Ba1 Eu2 I6 (No. 162) | r2SCAN+rVV10 | density of states effective mass for electrons: 0.97 m0 | effective density of states at the conduction band edge at 300 K: 2.4e+19 cm^-3 | ΔE to next CB (same spin): 0.17 eV | spin splitting between the conduction band edges: 0.33 eV | DOS effective mass m*_DOS (holes): 27 m0 | effective valence band density of states (300 K): 3.4e+21 cm^-3